Calculated properties

Formula  Symmetry  Method  Remark  Elastic constant C44 [GPa]
ScCuCoGa  F-43m  HSE  doubtful: a missing or small moment may come from starting with too little spin, or none  71.50